Calculated properties

TiSiO4 (F-43m); GGA-PBEsol; unit cell volume 493.0 Å³; number of formula units Z 4